Simulation summary

Formula	Space group	Functional	CBM effective mass [m₀]
Tl3MgCd2F9	P-3m1	r2SCAN meta-GGA	0.57